First-principles data

* Y2Mo3O12 (P-421m), Zr on Y's site: r²SCAN with HSE06 band edges (remark: further charges may be stable) emission linewidth at 300 K for hole capture by the 0 charge state 0.72 eV
* MgZnSeS (P3m1): r²SCAN hole effective mass in the ab plane 0.68 m_0, m$_h$* (∥ c) 5.4 m_0